| Formula | Space group | Functional | Result |
|---|---|---|---|
| HgMn4Te4 | I4/mmm, #139 | HSE06 | volume of the unit cell 624.4 Å³; number of atoms in the cell 18 |
| Al3B2As4Sb | R3m | N12 | volume of the unit cell (hexagonal axes) 591.0 Å³; number of atoms in the cell 30 |